compound & symmetry & functional & result \\
\hline
CuAgGa2Br8 & C2 & r2SCAN+D4 & volume of the conventional unit cell 726.8 Å³; number of formula units Z 2 \\
trigonal DyYbHf & P312, no. 149 & r²SCAN & unit cell volume 1076 Å³; number of atoms in the cell 36 \\
hexagonal Mg$_{2}$ScZn$_{6}$ & P6/mmm, no. 191 & vdW-DF & unit cell volume 156.3 Å³; number of atoms in the cell 9 \\
NiMnCo$_{2}$B$_{2}$ & Fmm2 & r²SCAN & unit cell volume 215.8 Å³; number of formula units Z 4 \\
monoclinic LaBiLu$_{2}$O$_{6}$ & Pm, no. 6 & CHGNet 0.3.0 (machine-learned potential) & volume of the conventional unit cell (10 atoms) 147.2 Å³ \\
orthorhombic ZrPdIn$_{2}$ & Cmcm, no. 63 & r²SCAN & unit cell volume (Z = 4) 324.5 Å³ \\
orthorhombic MoW$_{2}$O$_{9}$ & Cmmm, no. 65 & r2SCAN+rVV10 & unit cell volume 356.3 Å³; number of atoms in the cell 24 \\
orthorhombic Ag$_{7}$Cu & Cmmm, no. 65 & EAM (force field) & volume of the unit cell (16 atoms) 265.1 Å³; volume per atom 16.57 Å³ \\
tetragonal Rh$_{2}$PdAl & P4/mmm, no. 123 & r²SCAN & volume of the conventional unit cell (Z = 1) 55.69 Å³ \\
SrCaAg & I4mm & GGA-PBEsol & unit-cell volume 194.7 Å³; number of atoms in the cell 6 \\
tetragonal Bi$_{2}$O$_{2}$Se (bismuth oxyselenide) & I4/mmm, no. 139 & DFT-LDA & unit cell volume 181.4 Å³; number of atoms in the cell 10 \\
Pd9PtSn2 & P4/mmm & r²SCAN & unit cell volume (12 atoms) 187.8 Å³; volume per atom 15.65 Å³ \\
trigonal HfTaN & P3m1, no. 156 & PET-OMat-S (machine-learned potential) & unit cell volume 43.31 Å³; number of atoms in the cell 3 \\
rhombohedral InTi$_{2}$AlSb$_{4}$ & R3m, no. 160 & GGA-PBEsol & volume of the unit cell (hexagonal axes) 660.5 Å³; number of formula units Z 3 \\
K2Zn(SeO4)2·6H2O & P21/c & r²SCAN & volume of the conventional unit cell (62 atoms) 685.7 Å³ \\
hexagonal BN (boron nitride) & P-6m2, no. 187 & optB88-vdW & unit cell volume 35.46 Å³; number of formula units Z 2 \\